Simulation summary

Calculations on CuNiF2 (space group R-3m) with r2SCAN+U+rVV10 yield a solar absorptance α_s (opaque) of 56 %, a visible light transmittance of a 10 nm film of 73 %, a spectral width of the hyperbolic regime of 1.31 eV and an average interband dielectric loss factor ε″ over the 800–2500 nm band of 2.1.

With r²SCAN, we obtain for Cu2O (space group Imma, #74) a solar absorptance α_s (opaque) of 70 %, a visible light transmittance of a 10 nm film of 52 %, a spectral width of the hyperbolic regime of 0.00 eV and an average interband dielectric loss factor ε″ over the 800–2500 nm band of 3.5.

Calculations on SrAlAs (space group Pnma, #62) with r2SCAN+rVV10 yield a solar absorptance α_s (opaque) of 62 %, a visible light transmittance of a 10 nm film of 30 %, a spectral width of the hyperbolic regime of 0.00 eV and an average interband dielectric loss factor ε″ over the 800–2500 nm band of 5.9.

With r2SCAN+rVV10, we obtain for BaPb2As2 (space group R-3m, #166) a solar absorptance α_s (opaque) of 56 %, a visible light transmittance of a 10 nm film of 25 %, a spectral width of the hyperbolic regime of 0.00 eV and an average interband dielectric loss factor ε″ over the 800–2500 nm band of 3.4.